Computed values

Sr₂Pt₂SbAs₃ in Amm2, No. 38; PET-OMat-S (machine-learned potential); cell volume 383.7 Å³; number of formula units Z 2
CuHg2AlSe4 in I-4; HSE06; cell volume (Z = 2) 405.8 Å³